Simulation summary

Within r²SCAN+U, NiYO3 (space group R-3c, No. 167) is found to have an EFG V_zz (O) of 10.6 ×10²¹ V/m², a quadrupole asymmetry parameter for oxygen of 0.08, an absolute value of the nuclear quadrupole coupling constant of oxygen of 6.58 MHz and a highest NQR transition frequency for O of 1.97 MHz.
AgNi5 (space group P4/mmm, No. 123) (on the lattice of Pd5Ag) was studied in PBEsol (remark: doubtful: a control may not isolate what it is meant to, or may not be quite as described), where its minimum optical phonon frequency ω_min at the Γ point (imaginary modes negative) equals -61.74 1/cm.
Within r²SCAN, Mg2Te3O8 (space group C2/c, No. 15) is found to have an electron–LO-phonon coupling constant α_e of 4.59, a polaron binding energy E_pol (electron) of 287 meV, a conduction-band polaron mass of 8.2 m₀, a Fröhlich α (holes) of 4.15, a hole polaron binding energy of 254 meV and an effective LO phonon energy ħω_LO of 58 meV.
GeSbSeS glass (atomic ratio Ge:Sb:Se:S = 29:12:37:22) was studied in r²SCAN+rVV10 (remark: a learned potential made the glass), where its harmonic c_V at 500 K equals 0.338 J/(g K) and its harmonic c_V at 600 K equals 0.341 J/(g K).
Within r²SCAN+rVV10, YLaSbTe (space group R3m, No. 160) is found to have an EFG V_zz (Sb) of 1.38 ×10²¹ V/m², a quadrupole asymmetry parameter for antimony of 0.00, an absolute value of the nuclear quadrupole coupling constant of antimony of 18.2 MHz, a highest NQR transition frequency for Sb of 5.45 MHz, an EFG V_zz (Te) of -1.99 ×10²¹ V/m² and a quadrupole asymmetry parameter for tellurium of 0.00.
Within HSE06, Tb4Si3S12 (space group P21/c, No. 14) (remark: 4f levels left out) is found to have a calculated minimum vertical gap between the valence and conduction bands of 3.38 eV.
Within r²SCAN, Al6HfSc2 (space group P6/mmm, No. 191) is found to have an absolute value of the nuclear quadrupole coupling constant of hafnium of 1870 MHz, a highest NQR transition frequency for Hf of 401 MHz, an EFG V_zz (Al) of 1.79 ×10²¹ V/m², a quadrupole asymmetry parameter for aluminum of 0.11, an absolute value of the nuclear quadrupole coupling constant of aluminum of 6.35 MHz and a highest NQR transition frequency for Al of 1.90 MHz.
Within r²SCAN, the (110) surface of MgZnZrO4 (space group Imma) (ending in half a plane of Zn over MgZrO4) is found to have a γ_surf of 1.23 J/m2.
SiNH6F (space group R3m, No. 160) (at 2 GPa) was studied in r²SCAN-L, where its median ħω of optical transitions equals 10.34 eV.
Within r²SCAN with HSE06 band edges, silicon at the arsenic position (Si_As) in cristobalite-type BAsO4 (remark: further charges may be stable) is found to have a zero-phonon line (ZPL) for electron capture at q = 0 of 4.47 eV, a reorganisation energy λ for electron capture by a centre of charge 0 of 1.43 eV, an average phonon energy for electron capture in charge state 0 of 102 meV, a S (Huang–Rhys, lower bound) for e⁻ capture at q = 0 of 14.0, a classical barrier for electron capture by multiphonon emission at a center of charge 0 of 1.61 eV and an emission peak energy for radiative electron capture in charge state 0 of 3.03 eV.
RbNa3Li12Si4O16 (space group I4/m) was studied in r²SCAN, where its shear modulus μ equals 42.4 GPa, its Young's modulus of elasticity equals 108 GPa, its Poisson's coefficient ν equals 0.27, its calculated density equals 2.72 g/cm^3, its bulk modulus under hydrostatic loading equals 77.3 GPa and its universal anisotropy index A^U equals 0.20.
BiRh2BaSb (space group P21/m, No. 11) was studied in r²SCAN, where its width of the energy range where the principal components of Re ε differ in sign equals 0.00 eV and its avg. Im ε_inter for λ from 800 to 2500 nm equals 35.
Within r²SCAN+rVV10, PuCuKTeS2 (space group P21/m, No. 11) is found to have an electronic density of states N(E_F) with SO coupling of 0.48 per eV per atom.
Within r²SCAN, PbLuH (space group P-6m2, No. 187) is found to have an E_f of -0.59 eV atom⁻¹.
the GaN/InGaN (In fraction 0.125) interface, pseudomorphic on GaN(0001) was studied in HSE06 + SOC, where its conduction band discontinuity ΔE_c (positive if higher in In0.125Ga0.875N) equals -0.339 eV, its calculated energy gap of GaN equals 3.22 eV and its calculated energy gap of In0.125Ga0.875N equals 2.75 eV.
chalcopyrite SnMgP2 was studied in r²SCAN, where its maximum longitudinal piezoelectric stress coefficient equals 0.14 C/m2, its maximum longitudinal piezoelectric strain coefficient equals 1.7 pC/N, its max. shear d coefficient equals 3.3 pC/N, its hydrostatic piezoelectric strain coefficient (magnitude) equals 0.0 pC/N, its largest longitudinal piezoelectric voltage constant equals 17.8 mV m/N and its square of the maximum thickness-mode electromechanical coupling factor equals 0.2 %.
Sn3Ni2Co (space group P-3m1, No. 164) was studied in HSE06 (remark: doubtful: it relaxed to a cell whose proportions differ from the given one's by over 8%), where its calculated energy band gap equals 0.00 eV.
Within r²SCAN+rVV10, BiSc2 (001) (space group P4/nmm, No. 129) is found to have a γ_surf of 0.85 J/m2.
ordered Na0.8Li0.2F (space group Immm, No. 71) was studied in r²SCAN, where its calculated density equals 2.83 g/cm^3, its signed distance to the hull of all other phases (positive above) equals 31 meV per atom and its E_coh per atom equals 3.99 eV atom⁻¹.
Cs4OIBr (space group P21/m, No. 11) was studied in r²SCAN+rVV10, where its EFG V_zz (O) equals -1.04 ×10²¹ V/m², its quadrupole asymmetry parameter for oxygen equals 0.45, its absolute value of the nuclear quadrupole coupling constant of oxygen equals 0.641 MHz, its highest NQR transition frequency for O equals 0.186 MHz, its EFG V_zz (I) equals -3.99 ×10²¹ V/m² and its quadrupole asymmetry parameter for iodine equals 0.87.
Within r²SCAN+rVV10, MnCd4Te5 (space group I-4, No. 82) is found to have a magnetization M of 0.00 μ_B/atom.
Within r²SCAN, ZnMn3C2 (space group P63/mmc, No. 194) is found to have a magnetization M of 1.20 μ_B/atom.
Pt9Hf2Mg (space group P4/mmm, No. 123) was studied in r²SCAN, where its 400–700 nm absorption cross section per volume of a sphere in water in the small-particle limit equals 7.7 μm²/μm³ and its 700–1350 nm absorption cross section per volume of a sphere in water in the small-particle limit equals 3.3 μm²/μm³.
AgPS3 (space group P42/mnm) was studied in HSE06, where its calculated minimum vertical gap between the valence and conduction bands equals 2.71 eV and its calculated electronic band gap E_g with SOC included equals 2.51 eV.